{"compound": "AgBiOS", "space_group": "No. 129", "method": "r2SCAN meta-GGA", "shortest Bi–O bond length [Å]": 2.33, "shortest Ag–S bond length [Å]": 2.69}
{"compound": "Ca5PdAg2", "space_group": "No. 55", "method": "r2SCAN meta-GGA", "shortest Ca–Pd bond length [Å]": 2.84, "shortest Ca–Ag bond length [Å]": 3.16}
{"compound": "Hf2ZrAl2", "space_group": "P4/mbm", "method": "r2SCAN meta-GGA", "dNN(Al–Al) [Å]": 2.59, "shortest Hf–Al bond length [Å]": 2.78, "shortest Zr–Al bond length [Å]": 3.05}
{"compound": "Rh2SnTe", "space_group": "No. 14", "method": "r2SCAN meta-GGA", "shortest Rh–Te bond length [Å]": 2.59, "shortest Rh–Sn bond length [Å]": 2.63}
{"compound": "LiSc(BH4)4", "space_group": "No. 37", "method": "r2SCAN meta-GGA", "shortest B–H bond length [Å]": 1.20, "shortest Li–H bond length [Å]": 1.92, "shortest Sc–H bond length [Å]": 2.08}
{"compound": "BaSnP2Se8", "space_group": "No. 147", "method": "r2SCAN+rVV10", "shortest P–Se bond length [Å]": 2.15, "shortest Sn–Se bond length [Å]": 2.73, "shortest Ba–Se bond length [Å]": 3.63}
{"compound": "LaRh3Bi", "space_group": "Imma", "method": "r2SCAN meta-GGA", "shortest La–Rh bond length [Å]": 2.68, "shortest Rh–Bi bond length [Å]": 2.70}
{"compound": "Mn3VSe8", "space_group": "No. 166", "method": "r2SCAN+rVV10", "shortest Mn–Se bond length [Å]": 2.48, "shortest V–Se bond length [Å]": 2.50}